| Crystal | Space group | Theory | Result |
|---|---|---|---|
| TaCoB (tantalum cobalt boride) | Pnma, orthorhombic | DFT (r2SCAN) | volume of the unit cell (Z = 4) 129.0 Å³ |
| ScSnO4B | Pnma, orthorhombic | r²SCAN+rVV10 | cell volume V (Z = 4) 377.2 Å³; volume per atom 13.47 Å³ |
| Ta2O4S | C2/m, monoclinic | SevenNet-0 (machine-learned potential) | volume of the conventional unit cell (Z = 2) 298.1 Å³ |
| tetragonal pentamolybdenum trisilicide | - | DFT (r2SCAN) | unit-cell volume 455.0 Å³; number of atoms in the cell 32 |